First-principles data

Task: estimate the DFT-r2SCAN result for tetragonal ThSiSe (#139).
Answer: thorium 6d occupation number per atom 2.6, thorium 5f occupation number per atom 0.6, band center ε_5f − E_F of occupied Th states -2.15 eV, silicon 3p occupation number per atom 2.6, band center ε_3p − E_F of occupied Si states -2.34 eV and selenium 4p occupation number per atom 4.4

Q: What does r²SCAN+rVV10 give for C12H14MgN4O10 (P-1)?
A: The hydrogen 1s occupation number per atom is 0.5 and the occupied H 1s band center relative to the valence band maximum is -5.74 eV.

Task: estimate the DFT-r2SCAN result for tetragonal Mg2NiRh (#123).
Answer: nickel 3d occupation number per atom 9.1, band center ε_3d − E_F of occupied Ni states -1.33 eV, rhodium 4d occupation number per atom 8.9 and band center ε_4d − E_F of occupied Rh states -1.89 eV

Q: What does DFT-r2SCAN give for BaCuScSeS2 (Cmcm)?
A: The barium 5p occupation number per atom is 6.0, the occupied Ba 5p band center relative to the valence band maximum is -13.22 eV, the copper 3d occupation number per atom is 9.7, the occupied Cu 3d band center relative to the valence band maximum is -2.17 eV, the scandium 3d occupation number per atom is 1.7 and the selenium 4p occupation number per atom is 5.0.

Q: What does DFT-r2SCAN give for tetragonal Nb5Mo4Cr (#123)?
A: The niobium 4d occupation number per atom is 4.2, the band center ε_4d − E_F of occupied Nb states is -2.11 eV, the molybdenum 4d occupation number per atom is 5.3, the band center ε_4d − E_F of occupied Mo states is -2.02 eV, the chromium 3d occupation number per atom is 5.1 and the band center ε_3d − E_F of occupied Cr states is -1.52 eV.

Task: estimate the DFT-r2SCAN result for tetragonal TaVIr2 (#123).
Answer: tantalum 5d occupation number per atom 3.9, band center ε_5d − E_F of occupied Ta states -3.35 eV, vanadium 3d occupation number per atom 3.8, band center ε_3d − E_F of occupied V states -2.04 eV, iridium 5d occupation number per atom 7.9 and band center ε_5d − E_F of occupied Ir states -3.50 eV

Q: What does DFT-r2SCAN give for tetragonal Co4Ni15Ir (#123)?
A: The cobalt 3d occupation number per atom is 7.7, the band center ε_3d − E_F of occupied Co states is -3.09 eV, the nickel 3d occupation number per atom is 8.8, the band center ε_3d − E_F of occupied Ni states is -2.47 eV, the iridium 5d occupation number per atom is 8.1 and the band center ε_5d − E_F of occupied Ir states is -3.46 eV.

Q: What does r²SCAN+rVV10 give for monoclinic Ba3Ge2As4 (#15)?
A: The barium 5p occupation number per atom is 6.0, the occupied Ba 5p band center relative to the valence band maximum is -13.24 eV, the germanium 4s occupation number per atom is 1.4, the occupied Ge 4s band center relative to the valence band maximum is -8.91 eV, the germanium 4p occupation number per atom is 2.5 and the arsenic 4s occupation number per atom is 1.7.

Task: estimate the DFT-r2SCAN result for tetragonal LaAu3Al4 (#123).
Answer: lanthanum 5d occupation number per atom 2.1, band center ε_5d − E_F of occupied La states -2.39 eV, lanthanum 4f occupation number per atom 0.2, band center ε_4f − E_F of occupied La states -1.79 eV, gold 5d occupation number per atom 9.5 and band center ε_5d − E_F of occupied Au states -5.73 eV

Task: estimate the DFT-r2SCAN result for orthorhombic LaNi3Pt2 (#65).
Answer: lanthanum 5d occupation number per atom 2.2, band center ε_5d − E_F of occupied La states -3.19 eV, lanthanum 4f occupation number per atom 0.2, band center ε_4f − E_F of occupied La states -2.08 eV, nickel 3d occupation number per atom 8.8 and band center ε_3d − E_F of occupied Ni states -1.78 eV

Q: What does DFT-r2SCAN give for Hf6Zn6O (Fd-3m)?
A: The hafnium 5d occupation number per atom is 3.3, the band center ε_5d − E_F of occupied Hf states is -1.81 eV, the zinc 3d occupation number per atom is 9.9, the band center ε_3d − E_F of occupied Zn states is -7.41 eV, the oxygen 2p occupation number per atom is 4.8 and the band center ε_2p − E_F of occupied O states is -7.09 eV.

Task: estimate the DFT-r2SCAN result for tetragonal Ti5NiRu4 (#123).
Answer: titanium 3d occupation number per atom 2.8, band center ε_3d − E_F of occupied Ti states -2.64 eV, nickel 3d occupation number per atom 8.7, band center ε_3d − E_F of occupied Ni states -2.71 eV, ruthenium 4d occupation number per atom 7.4 and band center ε_4d − E_F of occupied Ru states -3.07 eV

Q: What does DFT-r2SCAN give for Pd2TiIn (P4/mmm)?
A: The indium 5p occupation number per atom is 2.3 and the band center ε_5p − E_F of occupied In states is -3.36 eV.

Q: What does r²SCAN+rVV10 give for tetragonal K5Se3 (#87)?
A: The potassium 3p occupation number per atom is 6.0, the occupied K 3p band center relative to the valence band maximum is -13.62 eV, the selenium 4p occupation number per atom is 5.2 and the occupied Se 4p band center relative to the valence band maximum is -0.84 eV.

Task: estimate the DFT-r2SCAN result for Li2HfZrO2N2 (P4/mmm).
Answer: nitrogen 2p occupation number per atom 4.3 and occupied N 2p band center relative to the valence band maximum -2.21 eV

Task: estimate the r²SCAN+rVV10 result for monoclinic Ba2Sb3 (#14).
Answer: barium 5p occupation number per atom 6.0, occupied Ba 5p band center relative to the valence band maximum -13.56 eV, antimony 5s occupation number per atom 1.8, occupied Sb 5s band center relative to the valence band maximum -8.69 eV, antimony 5p occupation number per atom 4.0 and occupied Sb 5p band center relative to the valence band maximum -1.92 eV

Q: What does DFT-r2SCAN give for rhombohedral Ti2Cr3Fe (#166)?
A: The titanium 3d occupation number per atom is 2.8, the band center ε_3d − E_F of occupied Ti states is -1.58 eV, the chromium 3d occupation number per atom is 5.3, the band center ε_3d − E_F of occupied Cr states is -1.93 eV, the iron 3d occupation number per atom is 6.7 and the band center ε_3d − E_F of occupied Fe states is -2.53 eV.

Task: estimate the DFT-r2SCAN result for hexagonal Ho5Pt3 (#193).
Answer: holmium 5d occupation number per atom 2.1, band center ε_5d − E_F of occupied Ho states -2.45 eV, platinum 5d occupation number per atom 9.0 and band center ε_5d − E_F of occupied Pt states -3.81 eV

Task: estimate the DFT-r2SCAN result for rhombohedral Ba2Sr2Ca3 (#166).
Answer: barium 5p occupation number per atom 6.0 and band center ε_5p − E_F of occupied Ba states -14.53 eV

Q: What does r²SCAN+rVV10 give for orthorhombic C8H6O5Zn (#29)?
A: The oxygen 2p occupation number per atom is 4.8 and the occupied O 2p band center relative to the valence band maximum is -3.40 eV.

Q: What does r²SCAN+rVV10 give for monoclinic C6H6S5 (#14)?
A: The carbon 2p occupation number per atom is 3.2, the hydrogen 1s occupation number per atom is 0.6, the occupied H 1s band center relative to the valence band maximum is -5.56 eV, the sulfur 3p occupation number per atom is 4.0 and the occupied S 3p band center relative to the valence band maximum is -3.39 eV.

Task: estimate the r²SCAN+U result for tetragonal BaPrMn2O5 (#123).
Answer: barium 5p occupation number per atom 5.9, band center ε_5p − E_F of occupied Ba states -12.58 eV, praseodymium 5d occupation number per atom 1.3, band center ε_5d − E_F of occupied Pr states -4.42 eV, manganese 3d occupation number per atom 5.1 and band center ε_3d − E_F of occupied Mn states -3.89 eV

Task: estimate the DFT-r2SCAN result for monoclinic NiAu2Zn2 (#12).
Answer: nickel 3d occupation number per atom 9.1, band center ε_3d − E_F of occupied Ni states -1.15 eV, gold 5d occupation number per atom 9.8, band center ε_5d − E_F of occupied Au states -5.05 eV, zinc 3d occupation number per atom 10 and band center ε_3d − E_F of occupied Zn states -7.64 eV

Task: estimate the DFT-r2SCAN result for monoclinic Ba3Pt2Ag4 (#12).
Answer: barium 5p occupation number per atom 6.0, band center ε_5p − E_F of occupied Ba states -13.70 eV, platinum 5d occupation number per atom 9.5, band center ε_5d − E_F of occupied Pt states -2.19 eV, silver 4d occupation number per atom 9.9 and band center ε_4d − E_F of occupied Ag states -4.79 eV

Task: estimate the DFT-r2SCAN result for tetragonal Y2Cu3AuGe4 (#115).
Answer: germanium 4s occupation number per atom 1.5, band center ε_4s − E_F of occupied Ge states -9.06 eV, germanium 4p occupation number per atom 3.2 and band center ε_4p − E_F of occupied Ge states -3.61 eV

Task: estimate the DFT-r2SCAN result for tetragonal Co5ZnAl2B2 (#127).
Answer: cobalt 3d occupation number per atom 8.0, band center ε_3d − E_F of occupied Co states -1.99 eV, zinc 3d occupation number per atom 9.9, band center ε_3d − E_F of occupied Zn states -7.41 eV, aluminum 3p occupation number per atom 2.3 and band center ε_3p − E_F of occupied Al states -4.69 eV

Q: What does r²SCAN+rVV10 give for rhombohedral CeAgTeS (#166)?
A: The silver 4d occupation number per atom is 9.9, the occupied Ag 4d band center relative to the valence band maximum is -4.69 eV, the cerium 5d occupation number per atom is 1.8, the cerium 4f occupation number per atom is 1.2, the occupied Ce 4f band center relative to the valence band maximum is -0.52 eV and the tellurium 5s occupation number per atom is 1.7.

Task: estimate the r²SCAN+rVV10 result for triclinic C24H22O4 (#2).
Answer: carbon 2p occupation number per atom 2.8, occupied C 2p band center relative to the valence band maximum -4.70 eV, hydrogen 1s occupation number per atom 0.7, occupied H 1s band center relative to the valence band maximum -5.34 eV, oxygen 2p occupation number per atom 4.5 and occupied O 2p band center relative to the valence band maximum -3.72 eV

Task: estimate the DFT-r2SCAN result for tetragonal V2Ru3Ga (#123).
Answer: vanadium 3d occupation number per atom 3.7, band center ε_3d − E_F of occupied V states -2.96 eV, ruthenium 4d occupation number per atom 7.3, band center ε_4d − E_F of occupied Ru states -3.35 eV, gallium 4s occupation number per atom 1.0 and band center ε_4s − E_F of occupied Ga states -8.01 eV

Task: estimate the DFT-r2SCAN result for orthorhombic Zr3BSe2 (#70).
Answer: zirconium 4d occupation number per atom 3.0, band center ε_4d − E_F of occupied Zr states -2.96 eV, boron 2p occupation number per atom 2.6, band center ε_2p − E_F of occupied B states -2.31 eV, selenium 4p occupation number per atom 4.6 and band center ε_4p − E_F of occupied Se states -4.94 eV

Task: estimate the DFT-r2SCAN result for tetragonal ZrCuGa2 (#123).
Answer: zirconium 4d occupation number per atom 3.4, band center ε_4d − E_F of occupied Zr states -2.26 eV, copper 3d occupation number per atom 9.7, band center ε_3d − E_F of occupied Cu states -2.99 eV, gallium 4s occupation number per atom 1.1 and band center ε_4s − E_F of occupied Ga states -6.59 eV

Task: estimate the r²SCAN+U result for monoclinic LaNiF7 (#14).
Answer: fluorine 2p occupation number per atom 5.5 and occupied F 2p band center relative to the valence band maximum -1.52 eV